Simulation summary

| Compound | Space group | Method | Remark | Highest polar longitudinal frequency [cm-1] |
|---|---|---|---|---|
| NiPdV₂O₈ | P-3m1 | r²SCAN+U and HSE06 | - | 1065 |
| Y3AsS6 | Cmc21 | DFT-r2SCAN | has imaginary modes | 375 |
| La₄MgMo₂O₁₂ | P-1 | r²SCAN+U and HSE06 | - | 737 |
| MnIn₂F₆ | P-1 | r²SCAN+U and HSE06 | - | 547 |
| CsCuS4 | P212121 | r²SCAN and r²SCAN+rVV10 | - | 485 |
| Cs₂Al₂Si₃O₁₀ | Fdd2 | DFT-r2SCAN | - | 1128 |
| Li₄TaNb₃O₁₂ | R3 | DFT-r2SCAN | - | 898 |
| CrNb₃(PO₄)₆ | R3 | r²SCAN+U and HSE06 | - | 1298 |
| CaVSeO₆ | P-31c | r²SCAN and HSE06 | - | 763 |
| NaAlTe2 | I4/mcm | r²SCAN and r²SCAN+rVV10 | - | 334 |
| beta-Ge3N4 | P63/m | DFT-r2SCAN | - | 931 |
| Co(AsF₃)₂(AsF₆)₂ | P2₁/c | r²SCAN+U+rVV10 and HSE06 | - | 780 |
| Mg₃₁NiO₃₂ | Pm-3m | r²SCAN+U and HSE06 | - | 718 |
| Sr₆YCr(BO₃)₆ | R-3 | r²SCAN+U and HSE06 | - | 1351 |
| γ-lithium iodate | - | DFT-r2SCAN | - | 860 |
| C₈H₇O₉Tb | P-1 | r²SCAN and r²SCAN+rVV10 | - | 3527 |